Zr3O (space group P6322) by r²SCAN+rVV10 → magnetic moment per formula unit 0.00 μB